Calculated properties

Formula & System & Method & Remark & Result \\
\hline
amorphous Ta2O5 & Br on O's site & HSE06 & this method failed its lab check; a learned potential made the glass & site-to-site standard deviation of the ε(+1/0) transition level relative to the valence band maximum 0.28 eV; site-to-site standard deviation of the ε(0/-1) transition level relative to the valence band maximum 0.09 eV; site-to-site standard deviation of the ε(+1/-1) transition level relative to the valence band maximum 0.17 eV \\
amorphous HfSiO4 & interstitial O & HSE06 & this method failed its lab check; a learned potential made the glass & site-to-site standard deviation of the ε(+1/0) transition level relative to the valence band maximum 0.31 eV; site-to-site standard deviation of the ε(0/-1) transition level relative to the valence band maximum 0.30 eV; site-to-site standard deviation of the ε(-1/-2) transition level relative to the valence band maximum 0.29 eV; site-to-site standard deviation of the ε(0/-2) transition level relative to the valence band maximum 0.20 eV \\
amorphous LaAlO3 & Ta on La's site & HSE06 & this method failed its lab check; a learned potential made the glass & site-to-site standard deviation of the ε(+2/+1) transition level relative to the valence band maximum 0.23 eV; site-to-site standard deviation of the ε(+1/0) transition level relative to the valence band maximum 0.53 eV; site-to-site standard deviation of the ε(0/-1) transition level relative to the valence band maximum 0.20 eV; site-to-site standard deviation of the ε(+2/0) transition level relative to the valence band maximum 0.36 eV; site-to-site standard deviation of the ε(+1/-1) transition level relative to the valence band maximum 0.31 eV \\
amorphous Hf$_{2}$Si$_{2}$N$_{2}$O$_{5}$ & $\mathrm{C_{O}}$ center & HSE06 & this method failed its lab check in oxides; a learned potential made the glass & site-to-site standard deviation of the ε(0/-2) transition level relative to the valence band maximum 0.09 eV; site-to-site standard deviation of the ε(+2/-1) transition level relative to the valence band maximum 0.18 eV; site-to-site standard deviation of the ε(+1/-2) transition level relative to the valence band maximum 0.09 eV \\
amorphous Si$_{3}$N$_{4}$ & $\mathrm{Se_{Si}}$ center & HSE06 & this method failed its lab check in oxides; a learned potential made the glass & site-to-site standard deviation of the ε(+1/0) transition level relative to the valence band maximum 0.27 eV; site-to-site standard deviation of the ε(0/-1) transition level relative to the valence band maximum 0.56 eV \\
amorphous Al3O3N & interstitial H & HSE06 & this method failed its lab check in oxides; a learned potential made the glass; the carrier often lies away from the defect; often metastable & site-to-site standard deviation of the ε(+1/0) transition level relative to the valence band maximum 0.46 eV \\
amorphous Ga$_{2}$O$_{3}$ & $\mathrm{Sn_{Ga}}$ center & HSE06 & this method failed its lab check; a learned potential made the glass & site-to-site standard deviation of the ε(0/-1) transition level relative to the valence band maximum 0.40 eV; site-to-site standard deviation of the ε(+1/-1) transition level relative to the valence band maximum 0.33 eV \\
amorphous Si2N2O & Mo on Si's site & HSE06 & this method failed its lab check in oxides; a learned potential made the glass & site-to-site standard deviation of the ε(+2/+1) transition level relative to the valence band maximum 0.34 eV; site-to-site standard deviation of the ε(+1/0) transition level relative to the valence band maximum 0.48 eV; site-to-site standard deviation of the ε(0/-1) transition level relative to the valence band maximum 0.39 eV \\